DFT results

orthorhombic Sc3PtGaAl2Ge2 (Amm2) by r²SCAN => imaginary dielectric function ε2 (interband only) at 3 eV 16, imaginary dielectric function ε2 (interband only) at 5 eV 9.4
orthorhombic V6Mo5Ge (Immm) by r²SCAN => imaginary dielectric function ε2 (interband only) at 3 eV 25, imaginary dielectric function ε2 (interband only) at 5 eV 15
cubic BaIrSb (P213) by r2SCAN+rVV10 => imaginary dielectric function ε2 (interband only) at 0.5 eV 17, imaginary dielectric function ε2 (interband only) at 0.75 eV 21, imaginary dielectric function ε2 (interband only) at 1 eV 21, imaginary dielectric function ε2 (interband only) at 1.25 eV 21, imaginary dielectric function ε2 (interband only) at 1.5 eV 17, imaginary dielectric function ε2 (interband only) at 2 eV 16
monoclinic Zr2NiSn (P21/m) by r²SCAN => imaginary dielectric function ε2 (interband only) at 0.5 eV 74, imaginary dielectric function ε2 (interband only) at 0.75 eV 38, imaginary dielectric function ε2 (interband only) at 1 eV 25, imaginary dielectric function ε2 (interband only) at 1.25 eV 19, imaginary dielectric function ε2 (interband only) at 1.5 eV 18, imaginary dielectric function ε2 (interband only) at 2 eV 13
CaLa2InO (P4/mmm) by r2SCAN+rVV10 => imaginary dielectric function ε2 (interband only) at 0.5 eV 4.7, imaginary dielectric function ε2 (interband only) at 0.75 eV 23, imaginary dielectric function ε2 (interband only) at 1 eV 35, imaginary dielectric function ε2 (interband only) at 1.25 eV 30, imaginary dielectric function ε2 (interband only) at 1.5 eV 20, imaginary dielectric function ε2 (interband only) at 2 eV 17
orthorhombic CuAuZn3 (Cmcm) by r²SCAN => imaginary dielectric function ε2 (interband only) at 3 eV 9.3, imaginary dielectric function ε2 (interband only) at 5 eV 4.4
tetragonal CaMg4Pt2 (P42/mnm) by r²SCAN => imaginary dielectric function ε2 (interband only) at 0.5 eV 40, imaginary dielectric function ε2 (interband only) at 0.75 eV 24, imaginary dielectric function ε2 (interband only) at 1 eV 45, imaginary dielectric function ε2 (interband only) at 1.25 eV 36, imaginary dielectric function ε2 (interband only) at 1.5 eV 21, imaginary dielectric function ε2 (interband only) at 2 eV 15
orthorhombic V3SiC (Pnma) by r²SCAN => imaginary dielectric function ε2 (interband only) at 3 eV 13, imaginary dielectric function ε2 (interband only) at 5 eV 11
tetragonal YAsS (P4/nmm) by r²SCAN => imaginary dielectric function ε2 (interband only) at 3 eV 6.2, imaginary dielectric function ε2 (interband only) at 5 eV 8.3
cubic HoIn (Pm-3m) by r²SCAN => imaginary dielectric function ε2 (interband only) at 3 eV 12, imaginary dielectric function ε2 (interband only) at 5 eV 4.5
monoclinic ordered Y3PtTe1.5Se0.5 (C2/m) by r2SCAN+rVV10 => imaginary dielectric function ε2 (interband only) at 3 eV 8.9, imaginary dielectric function ε2 (interband only) at 5 eV 8.9
monoclinic Y6AgSe5 (C2/m) by r²SCAN => imaginary dielectric function ε2 (interband only) at 0.5 eV 37, imaginary dielectric function ε2 (interband only) at 0.75 eV 35, imaginary dielectric function ε2 (interband only) at 1 eV 35, imaginary dielectric function ε2 (interband only) at 1.25 eV 29, imaginary dielectric function ε2 (interband only) at 1.5 eV 18, imaginary dielectric function ε2 (interband only) at 2 eV 7.9
tetragonal Ca2Rh5AgSi2 (P4/mbm) by r²SCAN => imaginary dielectric function ε2 (interband only) at 3 eV 9.3, imaginary dielectric function ε2 (interband only) at 5 eV 6.8
orthorhombic TbNiGa4 (Cmcm) by r²SCAN => imaginary dielectric function ε2 (interband only) at 3 eV 18, imaginary dielectric function ε2 (interband only) at 5 eV 8.1
Y2Cu2Sn (P4/mbm) by r²SCAN => imaginary dielectric function ε2 (interband only) at 3 eV 14, imaginary dielectric function ε2 (interband only) at 5 eV 6.4
cubic BiCu3O4 (Pm-3n) by r2SCAN+U => imaginary dielectric function ε2 (interband only) at 3 eV 4.5, imaginary dielectric function ε2 (interband only) at 5 eV 6.7